DFT results

formula, symmetry, system, theory, remark, result, experiment
C₆N₃Ta₈, "P3̄1m, no. 162", -, r²SCAN, -, magnetic moment per atom 0.0 μB per atom, -
WMoTe4, Cm, -, r2SCAN+rVV10, -, Pugh ratio (K/G) 1.90; speed of sound (longitudinal) 2.87 km s⁻¹; transverse speed of sound 1.59 km s⁻¹; average sound velocity 1.78 km s⁻¹; T_D 178 K; amorphous limit of the lattice thermal conductivity 0.38 W m⁻¹ K⁻¹, -
Cd₂S₃SeSn₂, "Pmm2, no. 25", -, MACE-MPA-0 (machine-learned potential), without LO-TO splitting, maximum zone-center phonon frequency (no LO-TO splitting) 225 1/cm, -
La₃Cr₂CmV₂O₁₂, "Pmm2, no. 25", -, r2SCAN+U, -, electron effective mass m_e* along the a direction 1.4 mₑ; effective mass of electrons along the crystallographic b axis 2.0 mₑ; effective electron mass in the c direction 23 mₑ, -
InGaAsP, R3m, electrons, r2SCAN with spin–orbit coupling, "The undoped crystal's own electrons and holes change the coefficient by 10 μV/K or more up to 10¹⁸ per cm³ at 600 K and up to 10¹⁹ at 900 K, and the second set's often at heavier doping and lower temperature too. Those values hang on the gap, and on giving electrons and holes the same relaxation time. r2SCAN usually makes a gap too narrow. HSE06 gives these bands a gap of 0.61 eV", maximum PF/τ at 300 K 2.0 ×10¹⁰ W/(m K² s); maximum PF/τ at 600 K 7.7 ×10¹⁰ W/(m K² s); maximum PF/τ at 900 K 18 ×10¹⁰ W/(m K² s), -
rhombohedral GaLaO₃, "R3̄c, no. 167", -, r2SCANh, -, theoretical bandgap 5.4 eV, "GaLaO3 (orthorhombic perovskite, Pnma): band gap = 4.4 eV"
AlF₅Sr, "P2₁/c, no. 14", native strontium interstitial, r2SCAN with HSE06 band edges, further charges may be stable, (+/2+) CTL above the VBM 8.39 eV; (+/2+) CTL below the CBM 1.42 eV; (0/+) CTL above the VBM 9.22 eV; (0/+) CTL below the CBM 0.60 eV, -
Ce₂LiS₅Sc, "Cmc2₁, no. 36", -, HSE06, -, theoretical lowest direct bandgap 1.61 eV, -
CuI, "P3̄m1, no. 164", -, r2SCAN+rVV10, -, u_rms of Cu along c at 298 K 0.160 Å; square root of the mean-square displacement (MSD) of Cu along an axis normal to c at 298 K 0.170 Å; u_rms of I along c at 298 K 0.143 Å; square root of the mean-square displacement (MSD) of I along an axis normal to c at 298 K 0.131 Å, -
NiPt2, I4/mmm, -, r²SCAN, -, L* 87; yellowness (b*) 3; C* (CIELAB color) 3, -
β-O₇Si₂Yb₂, -, -, HSE06, -, theoretical lowest direct bandgap 4.80 eV, -
S₂SeTe₂Zn₅, "R3m, no. 160", -, r²SCAN, -, volume 24 Å³/atom, -
ZrAgAuZn, F-43m, 197Au Mössbauer spectrum, r²SCAN, -, Au quadrupole splitting 0.00 mm/s, -
Bi₂Ga₃InP₂, "P4̄m2, no. 115", -, r²SCAN, -, formation energy from the elements -0.1 eV/atom, -
In₂Se₆Ta₃, "P6̄m2, no. 187", -, r2SCAN+rVV10, -, layer thickness d (between outermost atomic centres) 20.26 Å; relaxation strain of the exfoliated layer 0.0 %; bulk layer spacing d 23.90 Å; nearest atom-pair distance across the interlayer gap 3.64 Å, -
AgAs₃Rb₂Se₆, "P2₁/c, no. 14", "vacancy on the selenium sublattice, Wyck. 4e, frac. coords [0.25, 0.58, 0.96]", DD-RSH-CAM, further charges may be stable, (0/2+) CTL above the VBM 0.65 eV; (0/2+) CTL below the CBM 1.98 eV, -
GeMgNSr₂, "P4/mmm, no. 123", -, r²SCAN, -, mean Bader atomic volume of strontium 19.6 Å³; mean Bader atomic volume of magnesium 8.2 Å³; mean Bader atomic volume of germanium 46.0 Å³; mean Bader atomic volume of nitrogen 23.1 Å³, -
SSn₂Te, "R3̄m, no. 166", -, r2SCAN+rVV10, -, Sn 5s electron count per atom (filled states) 1.9; mean energy of the filled tin 5s states measured from the Fermi level -6.58 eV; Sn 5p electron count per atom (filled states) 1.8; Te 5s electron count per atom (filled states) 1.8; mean energy of the filled tellurium 5s states measured from the Fermi level -11.93 eV; Te 5p electron count per atom (filled states) 4.3, -
HgTe₄, "P3₁21, no. 152", "temperature: 300, bands: hse06, carriers: electrons, doping: 19", phonons at Γ and the response to a field (r2SCAN+rVV10), -, ε_s (AMSET input) 41.4; effective polar-mode energy E_po 11 meV, -
Ca₃Pd₁₂V, "P4/mmm, no. 123", -, r²SCAN, -, electronic DOS at the Fermi energy 0.64 per eV per atom, -
stannite-type CdCu₂Se₄Sn, -, -, r²SCAN, -, C11 78.2 GPa; C12 52.5 GPa; C13 51.2 GPa; C33 76.8 GPa; C44 30.3 GPa; C66 32.7 GPa, -
InScY, "P6₃/mmc, no. 194", -, r²SCAN, -, interband imaginary permittivity ε″ at 3 eV 12; interband imaginary permittivity ε″ at 5 eV 9.3, -
Br₈K₆Yb, "Fm3̄m, no. 225", -, r2SCAN+rVV10, -, main component V_zz of the EFG tensor at K 0.72 ×10²¹ V/m²; η_Q(K) 0.61; abs(C_Q) for K 1.05 MHz; K NQR frequency ν_NQR (highest line) 0.555 MHz; main component V_zz of the EFG tensor at Yb 0.00 ×10²¹ V/m², -
CaLu2O4, Pnma, -, PBEsol, -, calculated density 8.34 g/cm³; energy relative to competing phases 32 meV atom⁻¹, "density = 8.09 g/cm³ (CaFe2O4 type, single crystal, X-ray diffraction)"
MnNbNi₁₄, "P4/mmm, no. 123", -, r²SCAN, -, mean Bader charge on niobium atoms 1.25 e; mean Bader charge on manganese atoms 0.74 e; mean Bader charge on nickel atoms -0.14 e, -
Au₆Ba₂MgSi, "R3̄m, no. 166", "(112̄0) slab, 10.1 Å thick", LDA, -, theoretical bandgap 0.0 eV, -
AsSSc, "P4/nmm, no. 129", -, PET-OMat-S (machine-learned potential), without LO-TO splitting, maximum zone-center phonon frequency (no LO-TO splitting) 268 1/cm, -
amorphous Sb23Ga17Se60, -, -, r2SCAN+rVV10, a learned potential made the glass; its conductivities tend to be high, glass-limit thermal conductivity at 300 K from Cahill's formula 0.31 W m⁻¹ K⁻¹; high-temperature minimum thermal conductivity (Cahill model) 0.31 W m⁻¹ K⁻¹; speed of sound (longitudinal) 2.53 km s⁻¹; transverse speed of sound 1.37 km s⁻¹, -
GaAs (110)/tetragonal BaTiO₃ (110), -, -, r2SCAN+rVV10, -, work of separation (WoS) 1.17 J/m2; shortest interfacial contact distance 1.95 Å; interface dipole (ID) 1.60 eV, -
KLiHfO3, Cmcm, -, r²SCAN, -, effective electron mass in the c direction 0.47 mₑ; electron effective mass m_e* along the a direction 0.76 mₑ, -
Te₂V, "P6̄m2, no. 187", -, r2SCAN+rVV10, -, mean Bader atomic volume of vanadium 11.6 Å³; mean Bader atomic volume of tellurium 33.2 Å³, -
CRhZr₃, "Cmcm, no. 63", -, r²SCAN, -, unscreened plasma energy of the conduction electrons 2.82 eV; minimum Drude plasma frequency over polarization directions 2.17 eV; lowest bulk plasmon energy 14.71 eV; plasmonic FOM (−Re ε/Im ε) at 633 nm 0.05; absorptance averaged over the solar spectrum in the opaque limit 43 %; T_vis of a 10 nm film 26 %, -